DFT results

formula & symmetry & theory & remark & total spin moment [μB/formula unit] \\
\hline
rhombohedral Ag$_{4}$O$_{12}$Si$_{3}$Zr$_{2}$ & #167 & DFT (r2SCAN) & - & 0.00 \\
tetragonal Cl$_{5}$IK$_{2}$Re & #107 & DFT (PBE) & another spin order may be lower & 3.00 \\
orthorhombic LaNb$_{2}$O$_{6}$V & #38 & DFT (r2SCAN) & - & 0.00 \\
trigonal CoCu & #164 & DFT (LDA) & other calculations of this phase find no net moment & 1.55 \\
tetragonal CaEuO$_{8}$V$_{2}$ & #119 & DFT (r2SCAN) & - & 5.00 \\
orthorhombic NbO$_{4}$V & #65 & PBEsol+U & other calculations of this phase find no net moment & 1.92 \\
paramontroseite vanadium dioxide & #62 & vdW-DF-C09 & - & 1.00 \\
monoclinic BaO$_{6}$SrTaY & #4 & DFT (r2SCAN) & - & 0.00 \\